Computed values

HSE06 hybrid DFT run on Cs2VTeSe2 [C2/m] finished: computed E_g = 1.98 eV
r2SCAN meta-GGA run on La5Ir2Ag intermetallic [I4/mcm] finished: mean atoms-in-molecules (AIM) basin volume for La = 26.5 Å^3, mean atoms-in-molecules (AIM) basin volume for Ir = 30.7 Å^3, mean atoms-in-molecules (AIM) basin volume for Ag = 37.7 Å^3
r2SCAN meta-GGA run on La3GeN2 [I4/mmm] finished: calculated density = 5.973 g/cm3, mean nearest-neighbour (NN) spacing = 2.604 angstrom, unit-cell edge length a = 4.822 angstrom, unit-cell parameter c = 12.37 angstrom, ⟨d_NN⟩ (Ge site, 22-fold coordination) = 3.906 angstrom
r2SCAN meta-GGA run on tungsten tin oxide WSn2O6 [P4_2/mnm] finished: calculated density = 7.838 g/cm3, mean nearest-neighbour (NN) spacing = 2.011 angstrom, unit-cell edge length a = 4.717 angstrom, unit-cell parameter c = 9.850 angstrom, ⟨d_NN⟩ (W site, 6-fold coordination) = 1.994 angstrom